DFT results

PET-OMat-S (machine-learned potential) gives scheelite-type LuVO4 in I41/a a unit cell volume (Z = 4) of 277.6 Å³.
r2SCAN meta-GGA gives B2 Nb2 Zr1 in P4/mbm a unit cell volume (10 atoms) of 133.5 Å³.
r2SCAN meta-GGA predicts that Ag2 Ca1 S1 Se3 Si1 in Cm has a unit cell volume (Z = 2) of 407.5 Å³ and a volume per atom of 25.47 Å³.
MACE-MPA-0 (machine-learned potential) predicts that Ge1 O8 Si1 Zr2 in Pmmm has a unit cell volume of 134.7 Å³ and a number of atoms in the cell of 12.
DFT-LDA gives akimotoite (magnesium metasilicate) a unit cell volume (hexagonal axes) of 258.5 Å³ and a number of formula units Z of 6.
r²SCAN+D4 predicts that monoclinic KO$_3$Cl has a unit cell volume (10 atoms) of 166.4 Å³.
OFR2 predicts that LaYGaAl in F-43m has a unit cell volume (16 atoms) of 389.4 Å³.
EAM (force field) gives CoFe in R-3m a unit cell volume (hexagonal axes, 6 atoms) of 67.76 Å³.
r2SCAN meta-GGA predicts that Ge4 Ni4 Sc3 in Immm has a unit cell volume of 328.2 Å³ and a number of atoms in the cell of 22.
r2SCAN meta-GGA gives CsCu4As3 in P4/mmm a unit cell volume of 165.9 Å³, a number of formula units Z of 1 and a volume per atom of 20.74 Å³.
AM05 gives tantalum mononitride (TaN) in P6$_3$/mmc a unit cell volume (Z = 2) of 41.89 Å³.
HSE06 hybrid DFT gives CaLa2SnN in P4/mmm a unit cell volume of 127.9 Å³, a number of formula units Z of 1 and a volume per atom of 25.58 Å³.
r²SCAN+rVV10 predicts that Ag1 Br6 K3 Rb2 in C2/m has a unit cell volume of 828.0 Å³ and a number of atoms in the cell of 24.
HSE06 hybrid DFT gives As1 O1 Y1 Zn1 in P4/nmm a unit cell volume (Z = 2) of 138.3 Å³ and a volume per atom of 17.29 Å³.
DFT (PBEsol) gives Cr1 La1 O6 Te1 in P312 a unit cell volume (9 atoms) of 119.3 Å³.
DFT (PBEsol) predicts that half-Heusler LuPdSb in F$\bar{4}$3m has a unit cell volume (12 atoms) of 266.6 Å³.